DFT results

Formula & Space group & System & Functional & Remark & Formation energy of a close antisite pair [eV] \\
\hline
palladium boride Pd$_{2}$B & Pnnm & interchange of one B atom and one Pd atom, charge: 0 & DFT (r2SCAN) & - & 5.46 \\
Bi3 O2 S3 & I4/mmm & interchange of one O atom and one S atom, charge: 0 & r²SCAN+rVV10 & - & 1.98 \\
scandium niobium oxide ScNb$_{2}$O$_{6}$ & P2$_{1}$/c & interchange of one Nb atom and one Sc atom, charge: 0 & DFT (r2SCAN) & - & -0.27 \\
ZnBr$_{2}$ (zinc bromide) & I4$_{1}$/acd & interchange of one Br atom and one Zn atom, charge: 0 & r²SCAN+rVV10 & ends as another defect, in which an exchanged atom lies far from the site that it was given & 4.83 \\
rhombohedral LaNiO$_{3}$ & - & interchange of one La atom and one Ni atom, charge: 0 & r²SCAN+U & - & 4.97 \\
ZnTa2O6 & Pbcn & Ta and Zn on each other's sites, charge: 0 & DFT (r2SCAN) & - & 0.58 \\
URuB4 & Cmmm & B and Ru on each other's sites, charge: 0 & DFT (r2SCAN) & - & 3.84 \\
Al5C3N & P63mc & C and N on each other's sites, charge: 0 & DFT (r2SCAN) & - & -0.76 \\